Compound; Symmetry; Method; Remark; B/G ratio; Compressional wave velocity [km/s]; Transverse sound velocity [km/s]; Average sound speed v_avg [km/s]; Characteristic Debye temperature Θ [K]; Lower limit of lattice thermal conductivity [W/m-K]
tetragonal Y5Rh4Au; P4/mmm; r²SCAN; metallic, and in good metals electrons carry most of the heat; 3.03; 4.33; 2.07; 2.33; 253; 0.63